Task: estimate the r2SCAN result for Eu$_4$N$_2$HBr in R$\bar{3}$m (remark: the magnetic order is undecided).
Answer: total magnetic moment 28.0 μB per formula unit

Q: What does r2SCAN+rVV10 give for KCs$_3$I$_4$ in Pm$\bar{3}$m?
A: The total magnetic moment is 0.00 μB per formula unit.

Task: estimate the r2SCAN result for CsCl-type RhLu.
Answer: total magnetic moment per formula unit 0.00 μB

Q: What does HSE06 give for AuCu3-type UPb3 in Pm-3m (remark: not the ground state; doubtful: the cell isn't fully relaxed)?
A: The magnetic moment is 3.01 μB/formula unit.

Task: estimate the N12 result for MoPO5 in C2/c (remark: another spin order may be lower).
Answer: net magnetic moment per formula unit 0.99 μB

Q: What does LDA give for C6H14Cl4CoP2 in P21/c (remark: another spin order may be lower)?
A: The total spin moment is 3.00 μB/formula unit.

Q: What does r2SCAN give for FeLiCO$_4$ in Pnma?
A: The total magnetic moment is 0.00 μB/formula unit.

Q: What does r2SCAN give for Ga$_4$Ti$_2$Sc in I4/mmm?
A: The magnetic moment is 0.00 μB per formula unit.

Task: estimate the r2SCAN result for MgY$_4$Se$_3$S$_4$ in Cm.
Answer: total magnetic moment per formula unit 0.00 μB

Q: What does HSE06 give for EuMgBi2 in Fmmm (remark: another spin order may be lower)?
A: The net moment is 7.00 μB per formula unit.

Q: What does r2SCAN+rVV10 give for Np$_3$Te$_4$ in I$\bar{4}$3d?
A: The total spin moment per formula unit is 13.00 μB.

Q: What does PBE give for Cr3Mn3Zn2C2 in P4mm (remark: another spin order may be lower)?
A: The magnetic moment per formula unit is 10.73 μB.

Task: estimate the r2SCAN+rVV10 result for C$_3$H$_5$NS$_2$ in P$\bar{1}$.
Answer: net magnetic moment per formula unit 0.00 μB

Task: estimate the OFR2 result for Zr2Nb3CrN6 in P3m1 (remark: another spin order may be lower).
Answer: magnetic moment 2.01 μB/formula unit

Q: What does HSEsol give for Ni$_2$Co$_3$Rh in Pm (remark: another spin order may be lower)?
A: The net moment is 8.62 μB per formula unit.

Q: What does r2SCAN give for Li$_7$O$_3$ in P4/nmm?
A: The magnetic moment per formula unit is 0.00 μB.